Computed values

tetragonal Ga2MgO4 in P4_122, no. 91, Zn_Ga defect, multiplicity 4, Wyckoff letter c, fractional position 0.25, 0.25, 0.38 by r2SCAN with HSE06 band edges (remark: further charges may be stable) -> zero phonon line (electron capture at charge 0) 3.29 eV, relaxation energy (electron capture at charge 0) 1.09 eV, mean phonon energy (electron capture at charge 0) 62 meV, lower bound on the Huang Rhys factor (electron capture at charge 0) 17.6, classical barrier to nonradiative capture (electron capture at charge 0) 1.11 eV, emission peak if radiative (electron capture at charge 0) 2.20 eV
monoclinic HfAs2O7 in P2_1/c, no. 14, Co_Hf defect by r2SCAN with HSE06 band edges (remark: further charges may be stable) -> zero phonon line (electron capture at charge 0) 4.05 eV, relaxation energy (electron capture at charge 0) 0.74 eV, mean phonon energy (electron capture at charge 0) 90 meV, lower bound on the Huang Rhys factor (electron capture at charge 0) 8.2, classical barrier to nonradiative capture (electron capture at charge 0) 3.73 eV, emission peak if radiative (electron capture at charge 0) 3.31 eV
zincblende ZnS in F-43m, no. 216, N_S defect by HSE06 (remark: further charges may be stable) -> zero phonon line (electron capture at charge 0) 3.04 eV, relaxation energy (electron capture at charge 0) 0.50 eV, mean phonon energy (electron capture at charge 0) 35 meV, lower bound on the Huang Rhys factor (electron capture at charge 0) 14.4, classical barrier to nonradiative capture (electron capture at charge 0) 3.25 eV, emission peak if radiative (electron capture at charge 0) 2.55 eV
PtP2S6 in C2, N on S's site, site 4c at 0.24 -0.0 0.76 by r2SCAN+rVV10 with HSE06 band edges (remark: further charges may be stable) -> zero phonon line (hole capture at charge -1) 1.01 eV, relaxation energy (hole capture at charge -1) 0.18 eV, mean phonon energy (hole capture at charge -1) 65 meV, lower bound on the Huang Rhys factor (hole capture at charge -1) 2.8, classical barrier to nonradiative capture (hole capture at charge -1) 0.95 eV, emission peak if radiative (hole capture at charge -1) 0.83 eV